Simulation summary

Mg₂Ni₃O₈ [C2/m]
functional: r2SCAN+U
vibrational entropy (50 K): 5 J/(mol K)
vibrational entropy (100 K): 26 J/(mol K)
vibrational entropy (200 K): 96 J/(mol K)
vibrational entropy (298 K): 172 J/(mol K)
vibrational entropy (600 K): 355 J/(mol K)
vibrational entropy (1000 K): 511 J/(mol K)

Sr₂CrN₃ [P1̄]
functional: r²SCAN
vibrational entropy (50 K): 10.2 J/(mol K)
vibrational entropy (100 K): 38.4 J/(mol K)
vibrational entropy (200 K): 91.8 J/(mol K)
vibrational entropy (298 K): 134.4 J/(mol K)
vibrational entropy (600 K): 225.0 J/(mol K)
vibrational entropy (1000 K): 297.6 J/(mol K)

Ge [P43212]
functional: r²SCAN
vibrational entropy (50 K): 3.5 J/(mol K)
vibrational entropy (100 K): 11.0 J/(mol K)
vibrational entropy (200 K): 24.0 J/(mol K)
vibrational entropy (298 K): 33.0 J/(mol K)
vibrational entropy (600 K): 49.8 J/(mol K)
vibrational entropy (1000 K): 62.4 J/(mol K)
expt.: Ge (diamond): standard entropy = 31.1 J/(mol K) (298 K, marked uncertain)

CuScOS [R-3m]
functional: r²SCAN
vibrational entropy (50 K): 8.0 J/(mol K)
vibrational entropy (100 K): 28.0 J/(mol K)
vibrational entropy (200 K): 69.2 J/(mol K)
vibrational entropy (298 K): 101.2 J/(mol K)
vibrational entropy (600 K): 165.2 J/(mol K)
vibrational entropy (1000 K): 215.2 J/(mol K)

Cu₂CdSiTeSe₃ [Cm]
functional: r²SCAN
vibrational entropy (50 K): 48.0 J/(mol K)
vibrational entropy (100 K): 121.6 J/(mol K)
vibrational entropy (200 K): 230.4 J/(mol K)
vibrational entropy (298 K): 303.2 J/(mol K)
vibrational entropy (600 K): 438.4 J/(mol K)
vibrational entropy (1000 K): 539.2 J/(mol K)

MgInF₅ [C2/c]
functional: r²SCAN
vibrational entropy (50 K): 12.6 J/(mol K)
vibrational entropy (100 K): 46.2 J/(mol K)
vibrational entropy (200 K): 113.4 J/(mol K)
vibrational entropy (298 K): 167.3 J/(mol K)
vibrational entropy (600 K): 277.2 J/(mol K)
vibrational entropy (1000 K): 363.3 J/(mol K)

CaC2O4·3H2O [P-1]
functional: r2SCAN+rVV10
vibrational entropy (50 K): 18 J/(mol K)
vibrational entropy (100 K): 61 J/(mol K)
vibrational entropy (200 K): 147 J/(mol K)
vibrational entropy (298 K): 221 J/(mol K)
vibrational entropy (600 K): 394 J/(mol K)
vibrational entropy (1000 K): 549 J/(mol K)

MnP-type RuP
functional: r²SCAN
vibrational entropy (50 K): 4.2 J/(mol K)
vibrational entropy (100 K): 14.4 J/(mol K)
vibrational entropy (200 K): 35.0 J/(mol K)
vibrational entropy (298 K): 51.4 J/(mol K)
vibrational entropy (600 K): 83.8 J/(mol K)
vibrational entropy (1000 K): 108.6 J/(mol K)

monoclinic ZrMo₂O₈ [C2/c]
functional: r²SCAN
vibrational entropy (50 K): 16 J/(mol K)
vibrational entropy (100 K): 54 J/(mol K)
vibrational entropy (200 K): 138 J/(mol K)
vibrational entropy (298 K): 208 J/(mol K)
vibrational entropy (600 K): 366 J/(mol K)
vibrational entropy (1000 K): 497 J/(mol K)
expt.: ZrMo2O8 (cubic, Pa-3): standard entropy = 254.3 J/(mol K) (298.15 K, small chemical and phase impurities present)

BaMnSbF [P4/nmm]
functional: r2SCAN+rVV10
vibrational entropy (50 K): 19.2 J/(mol K)
vibrational entropy (100 K): 55.6 J/(mol K)
vibrational entropy (200 K): 111.6 J/(mol K)
vibrational entropy (298 K): 148.8 J/(mol K)
vibrational entropy (600 K): 216.8 J/(mol K)
vibrational entropy (1000 K): 267.2 J/(mol K)

RbZn₄As₂P [P4/mmm]
functional: r²SCAN
vibrational entropy (50 K): 52.0 J/(mol K)
vibrational entropy (100 K): 132.8 J/(mol K)
vibrational entropy (200 K): 248.0 J/(mol K)
vibrational entropy (298 K): 322.4 J/(mol K)
vibrational entropy (600 K): 459.2 J/(mol K)
vibrational entropy (1000 K): 560.0 J/(mol K)

Ba2GeO4 [P21/m]
functional: r²SCAN
vibrational entropy (50 K): 28.0 J/(mol K)
vibrational entropy (100 K): 72.1 J/(mol K)
vibrational entropy (200 K): 144.2 J/(mol K)
vibrational entropy (298 K): 197.4 J/(mol K)
vibrational entropy (600 K): 305.9 J/(mol K)
vibrational entropy (1000 K): 391.3 J/(mol K)

CsReF₆ [R3̄]
functional: r²SCAN
vibrational entropy (50 K): 57.6 J/(mol K)
vibrational entropy (100 K): 120.8 J/(mol K)
vibrational entropy (200 K): 209.6 J/(mol K)
vibrational entropy (298 K): 272.8 J/(mol K)
vibrational entropy (600 K): 399.2 J/(mol K)
vibrational entropy (1000 K): 498.4 J/(mol K)

CuCrP₂S₆ [P2₁/c]
functional: r2SCAN+rVV10
vibrational entropy (50 K): 23 J/(mol K)
vibrational entropy (100 K): 73 J/(mol K)
vibrational entropy (200 K): 172 J/(mol K)
vibrational entropy (298 K): 250 J/(mol K)
vibrational entropy (600 K): 408 J/(mol K)
vibrational entropy (1000 K): 532 J/(mol K)

AcBrClF [R3m]
functional: r2SCAN+rVV10
vibrational entropy (50 K): 24.0 J/(mol K)
vibrational entropy (100 K): 60.0 J/(mol K)
vibrational entropy (200 K): 114.4 J/(mol K)
vibrational entropy (298 K): 150.8 J/(mol K)
vibrational entropy (600 K): 218.4 J/(mol K)
vibrational entropy (1000 K): 268.8 J/(mol K)

CuMgInTe₃ [Cm]
functional: r2SCAN+rVV10
vibrational entropy (50 K): 47.4 J/(mol K)
vibrational entropy (100 K): 108.0 J/(mol K)
vibrational entropy (200 K): 195.0 J/(mol K)
vibrational entropy (298 K): 250.8 J/(mol K)
vibrational entropy (600 K): 353.4 J/(mol K)
vibrational entropy (1000 K): 429.0 J/(mol K)

Ca2OTe [P4/nmm]
functional: r²SCAN
vibrational entropy (50 K): 13.6 J/(mol K)
vibrational entropy (100 K): 41.2 J/(mol K)
vibrational entropy (200 K): 88.8 J/(mol K)
vibrational entropy (298 K): 123.2 J/(mol K)
vibrational entropy (600 K): 189.2 J/(mol K)
vibrational entropy (1000 K): 239.6 J/(mol K)

VBSe3 [R-3]
functional: r2SCAN+rVV10
vibrational entropy (50 K): 12.5 J/(mol K)
vibrational entropy (100 K): 44.5 J/(mol K)
vibrational entropy (200 K): 101.5 J/(mol K)
vibrational entropy (298 K): 142.0 J/(mol K)
vibrational entropy (600 K): 222.0 J/(mol K)
vibrational entropy (1000 K): 284.0 J/(mol K)

MnGe2Se4 [R-3m]
functional: r2SCAN+rVV10
vibrational entropy (50 K): 32.2 J/(mol K)
vibrational entropy (100 K): 98.7 J/(mol K)
vibrational entropy (200 K): 198.8 J/(mol K)
vibrational entropy (298 K): 263.9 J/(mol K)
vibrational entropy (600 K): 382.9 J/(mol K)
vibrational entropy (1000 K): 471.8 J/(mol K)

YAlIrO₆ [P3̄1c]
functional: r²SCAN
vibrational entropy (50 K): 9.0 J/(mol K)
vibrational entropy (100 K): 34.2 J/(mol K)
vibrational entropy (200 K): 95.4 J/(mol K)
vibrational entropy (298 K): 152.1 J/(mol K)
vibrational entropy (600 K): 283.5 J/(mol K)
vibrational entropy (1000 K): 391.5 J/(mol K)

perovskite TlCoF₃
functional: r2SCAN+U
vibrational entropy (50 K): 22.0 J/(mol K)
vibrational entropy (100 K): 58.5 J/(mol K)
vibrational entropy (200 K): 120.5 J/(mol K)
vibrational entropy (298 K): 164.0 J/(mol K)
vibrational entropy (600 K): 247.0 J/(mol K)
vibrational entropy (1000 K): 309.5 J/(mol K)

Na₂Mo₂O₇ [Cmce]
functional: r²SCAN
vibrational entropy (50 K): 20 J/(mol K)
vibrational entropy (100 K): 69 J/(mol K)
vibrational entropy (200 K): 168 J/(mol K)
vibrational entropy (298 K): 244 J/(mol K)
vibrational entropy (600 K): 407 J/(mol K)
vibrational entropy (1000 K): 539 J/(mol K)
expt.: standard entropy = 250.6 J/(mol K) (298 K)

Sr2SiSe2S2 [P21/m]
functional: r2SCAN+rVV10
vibrational entropy (50 K): 35.0 J/(mol K)
vibrational entropy (100 K): 93.8 J/(mol K)
vibrational entropy (200 K): 182.7 J/(mol K)
vibrational entropy (298 K): 243.6 J/(mol K)
vibrational entropy (600 K): 359.1 J/(mol K)
vibrational entropy (1000 K): 446.6 J/(mol K)

Ga2GeS [I-42d]
functional: r²SCAN
vibrational entropy (50 K): 14.0 J/(mol K)
vibrational entropy (100 K): 42.4 J/(mol K)
vibrational entropy (200 K): 92.0 J/(mol K)
vibrational entropy (298 K): 127.2 J/(mol K)
vibrational entropy (600 K): 194.0 J/(mol K)
vibrational entropy (1000 K): 244.4 J/(mol K)

GaGeSe₃ [P3̄1m]
functional: r2SCAN+rVV10
vibrational entropy (50 K): 24.0 J/(mol K)
vibrational entropy (100 K): 68.5 J/(mol K)
vibrational entropy (200 K): 137.5 J/(mol K)
vibrational entropy (298 K): 183.5 J/(mol K)
vibrational entropy (600 K): 268.0 J/(mol K)
vibrational entropy (1000 K): 331.0 J/(mol K)

GdCuO3 [R-3c]
functional: r²SCAN
vibrational entropy (50 K): 10.5 J/(mol K)
vibrational entropy (100 K): 32.5 J/(mol K)
vibrational entropy (200 K): 76.0 J/(mol K)
vibrational entropy (298 K): 112.5 J/(mol K)
vibrational entropy (600 K): 190.0 J/(mol K)
vibrational entropy (1000 K): 251.0 J/(mol K)

GaAsSeS₃ [P1]
functional: r2SCAN+rVV10
vibrational entropy (50 K): 24.6 J/(mol K)
vibrational entropy (100 K): 66.6 J/(mol K)
vibrational entropy (200 K): 136.8 J/(mol K)
vibrational entropy (298 K): 188.4 J/(mol K)
vibrational entropy (600 K): 286.8 J/(mol K)
vibrational entropy (1000 K): 361.8 J/(mol K)

high-pressure orthorhombic FeP₄
functional: r²SCAN
vibrational entropy (50 K): 1.5 J/(mol K)
vibrational entropy (100 K): 12.0 J/(mol K)
vibrational entropy (200 K): 50.0 J/(mol K)
vibrational entropy (298 K): 85.5 J/(mol K)
vibrational entropy (600 K): 163.0 J/(mol K)
vibrational entropy (1000 K): 224.0 J/(mol K)

CoTeO₄ [P2/m]
functional: r2SCAN+U+rVV10
vibrational entropy (50 K): 8.4 J/(mol K)
vibrational entropy (100 K): 27.0 J/(mol K)
vibrational entropy (200 K): 69.0 J/(mol K)
vibrational entropy (298 K): 108.0 J/(mol K)
vibrational entropy (600 K): 195.6 J/(mol K)
vibrational entropy (1000 K): 268.2 J/(mol K)

ordered W₀.₅Mo₀.₅S₂ [P6̄m2]
functional: r2SCAN+rVV10
vibrational entropy (50 K): 3.9 J/(mol K)
vibrational entropy (100 K): 14.7 J/(mol K)
vibrational entropy (200 K): 41.4 J/(mol K)
vibrational entropy (298 K): 64.5 J/(mol K)
vibrational entropy (600 K): 111.9 J/(mol K)
vibrational entropy (1000 K): 149.1 J/(mol K)

HgBeS₂ [Pna2₁]
functional: r²SCAN
vibrational entropy (50 K): 20.0 J/(mol K)
vibrational entropy (100 K): 43.2 J/(mol K)
vibrational entropy (200 K): 83.6 J/(mol K)
vibrational entropy (298 K): 114.8 J/(mol K)
vibrational entropy (600 K): 178.4 J/(mol K)
vibrational entropy (1000 K): 228.0 J/(mol K)

Mg₂MnNbO₆ [P1]
functional: r2SCAN+U
vibrational entropy (50 K): 5 J/(mol K)
vibrational entropy (100 K): 27 J/(mol K)
vibrational entropy (200 K): 96 J/(mol K)
vibrational entropy (298 K): 162 J/(mol K)
vibrational entropy (600 K): 311 J/(mol K)
vibrational entropy (1000 K): 432 J/(mol K)